Simulation summary

rhombohedral Mg2ZnMoO6 (R3)
functional: r²SCANh
volume: 10.4 Å³/atom